{"formula": "hexagonal germanium dioxide", "case": "Hf dopant on a Ge site neighboring an Y dopant on a Ge site", "xc": "DFT-HSE06", "remark": "Hf_Ge–Y_Ge(0) is lower with its parts further apart; the host may rearrange around Hf_Ge–Y_Ge(+1); a lower state of Hf_Ge–Y_Ge(+1) may be missing", "(+/0) donor level above the valence band [eV]": 1.30, "(+/0) donor level below the conduction band [eV]": 4.17}
{"formula": "tetragonal Ag2 Ga1 In1 S4", "sg": "I-4, tetragonal", "case": "vacancy on the Ag sublattice, 2c (0, 0.5, 0.25)", "xc": "DFT-HSE06", "(0/-) acceptor level above the valence band [eV]": 0.10, "(0/-) acceptor level below the conduction band [eV]": 1.73}
{"formula": "orthorhombic As1 Cd1 Na1", "sg": "Pnma, orthorhombic", "case": "In dopant on a Cd site", "xc": "DFT-HSE06", "(+/0) donor level above the valence band [eV]": 0.23, "(+/0) donor level below the conduction band [eV]": 0.00}
{"formula": "SrHg2O2Cl2", "sg": "P21/c", "case": "Cl on O's site, site 4e at 0.33 0.08 1.0", "xc": "r²SCAN with HSE06 band edges", "(+/-) transition level above the valence band [eV]": 2.37, "(+/-) transition level below the conduction band [eV]": 0.71}
{"formula": "ScAlN2", "sg": "Pmc21", "case": "interstitial H", "xc": "DD-RSH-CAM", "(+/-) transition level above the valence band [eV]": 2.86, "(+/-) transition level below the conduction band [eV]": 1.84}
{"formula": "hexagonal Ag1 P1 Sr1", "sg": "P6_3/mmc, hexagonal", "case": "Li dopant on a Sr site", "xc": "DFT-HSE06", "(0/-) acceptor level above the valence band [eV]": 0.00, "(0/-) acceptor level below the conduction band [eV]": 0.89}
{"formula": "monoclinic barium pentatitanate", "sg": "P2_1/c, monoclinic", "case": "O interstitial", "xc": "r²SCAN with HSE06 band edges", "remark": "further charges may be stable", "(4+/3+) transition level above the valence band [eV]": 0.84, "(4+/3+) transition level below the conduction band [eV]": 3.45, "(3+/0) transition level above the valence band [eV]": 1.32, "(3+/0) transition level below the conduction band [eV]": 2.97, "(0/2-) transition level above the valence band [eV]": 2.63, "(0/2-) transition level below the conduction band [eV]": 1.65}
{"formula": "aragonite CaCO3", "sg": "Pnma", "case": "S on O's site, site 4c at 0.1 0.25 0.58", "xc": "r²SCAN with HSE06 band edges", "remark": "further charges may be stable", "(2+/+) double donor level above the valence band [eV]": 0.99, "(2+/+) double donor level below the conduction band [eV]": 5.22, "(+/0) donor level above the valence band [eV]": 1.11, "(+/0) donor level below the conduction band [eV]": 5.11}
{"formula": "cubic cesium hexachlorogermanate", "sg": "Fm-3m, cubic", "case": "vacancy on the Cl sublattice", "xc": "DFT-HSE06", "(+/0) donor level above the valence band [eV]": 2.73, "(+/0) donor level below the conduction band [eV]": 0.74, "(0/-) acceptor level above the valence band [eV]": 3.15, "(0/-) acceptor level below the conduction band [eV]": 0.32}
{"formula": "orthorhombic Ag2 Bi1 Sb1 Se4", "sg": "Imma, orthorhombic", "case": "vacancy on the Ag sublattice, Wyck. 4a, frac. coords. 0 0 0", "xc": "DFT-HSE06", "(0/-) acceptor level above the valence band [eV]": 0.00, "(0/-) acceptor level below the conduction band [eV]": 0.66}
{"formula": "SrLaMgTaO6", "sg": "Pc", "case": "O vacancy, site 2a at 0.0 0.48 0.79", "xc": "DD-RSH-CAM", "(-/2-) double acceptor level above the valence band [eV]": 6.86}
{"formula": "zinc-blende Ge0.5Si0.5", "case": "Ge interstitial", "xc": "r²SCAN with HSE06 band edges", "(2+/0) transition level above the valence band [eV]": 0.41, "(2+/0) transition level below the conduction band [eV]": 0.69}
{"formula": "Ba5Se4S", "sg": "Immm", "case": "interstitial S", "xc": "r²SCAN+rVV10 with HSE06 band edges", "remark": "further charges may be stable", "(2+/0) transition level above the valence band [eV]": 0.19, "(2+/0) transition level below the conduction band [eV]": 2.65, "(0/2-) transition level above the valence band [eV]": 2.44, "(0/2-) transition level below the conduction band [eV]": 0.40}
{"formula": "monoclinic Ag1 Al1 S1 Se1", "sg": "Cc, monoclinic", "case": "Sr dopant on an Ag site", "xc": "DFT-HSE06", "(+/0) donor level above the valence band [eV]": 2.64, "(+/0) donor level below the conduction band [eV]": 0.04}
{"formula": "orthorhombic Ca1 O4 Y2", "sg": "Cmcm, orthorhombic", "case": "Li dopant on a Ca site", "xc": "DD-RSH-CAM", "remark": "further charges may be stable", "(+/-) transition level above the valence band [eV]": 1.71, "(+/-) transition level below the conduction band [eV]": 4.47}
{"formula": "anti-CdCl2-type cesium oxide", "sg": "R-3m, rhombohedral", "case": "Tm dopant on a Cs site", "xc": "DFT-HSE06", "remark": "further charges may be stable; 4f levels left out", "(2+/+) double donor level above the valence band [eV]": 0.93, "(2+/+) double donor level below the conduction band [eV]": 1.33, "(+/0) donor level above the valence band [eV]": 2.19, "(+/0) donor level below the conduction band [eV]": 0.07}
{"formula": "In2Si2O7", "sg": "C2/m", "case": "Al on Si's site", "xc": "r²SCAN with HSE06 band edges", "remark": "further charges may be stable", "(0/-) acceptor level above the valence band [eV]": 1.40, "(0/-) acceptor level below the conduction band [eV]": 3.31}
{"formula": "27R-SiC", "sg": "R3m", "case": "C vacancy, site 3a at 0 0 0.25", "xc": "DFT-HSE06", "(2+/+) double donor level above the valence band [eV]": 1.70, "(2+/+) double donor level below the conduction band [eV]": 1.22, "(+/0) donor level below the conduction band [eV]": 1.03, "(0/-) acceptor level above the valence band [eV]": 2.83, "(0/-) acceptor level below the conduction band [eV]": 0.09, "(-/2-) double acceptor level above the valence band [eV]": 2.86}
{"formula": "monoclinic Br1 Ga1 Po1", "sg": "P2_1/c, monoclinic", "case": "Po interstitial", "xc": "DFT-HSE06", "remark": "further charges may be stable", "(2+/0) transition level above the valence band [eV]": 0.85, "(2+/0) transition level below the conduction band [eV]": 1.35}
{"formula": "monoclinic S5 Se1 Sr6", "sg": "C2/m, monoclinic", "case": "Cl dopant on a S site, 4g site at (0, 0.33, 0)", "xc": "DFT-HSE06", "(+/0) donor level above the valence band [eV]": 3.30, "(+/0) donor level below the conduction band [eV]": 0.05}
{"formula": "orthorhombic B2 C2 Mg1", "sg": "Cmce, orthorhombic", "case": "Li dopant on a Mg site, crystallographic site 8f, atomic coordinates (0, 0.22, 0.49)", "xc": "r²SCAN with HSE06 band edges", "(0/-) acceptor level above the valence band [eV]": 0.06, "(0/-) acceptor level below the conduction band [eV]": 1.83}
{"formula": "amorphous SiO2", "case": "Si antisite on the O site, average over sites", "xc": "DFT-r2SCAN", "remark": "the same calculation in HSE06 failed its lab check; a learned potential made the glass", "(2+/+) double donor level above the valence band [eV]": 1.80, "(+/0) donor level above the valence band [eV]": 2.81, "(0/-) acceptor level above the valence band [eV]": 5.06, "(-/2-) double acceptor level above the valence band [eV]": 6.15, "(2+/0) transition level above the valence band [eV]": 2.30, "(0/2-) transition level above the valence band [eV]": 5.60}
{"formula": "tetragonal Be1 P4 Si2 Zn1", "sg": "I-4, tetragonal", "case": "C dopant on a P site", "xc": "r²SCAN with HSE06 band edges", "(0/-) acceptor level above the valence band [eV]": 0.07, "(0/-) acceptor level below the conduction band [eV]": 1.90}
{"formula": "triclinic ordered Ga0.5Al1.5O3", "sg": "P-1, triclinic", "case": "Mg dopant on an Al site, on the 2i (0.32, 0.08, 0.68) site", "xc": "DFT-HSE06", "remark": "further charges may be stable", "(0/-) acceptor level above the valence band [eV]": 0.69, "(0/-) acceptor level below the conduction band [eV]": 5.11}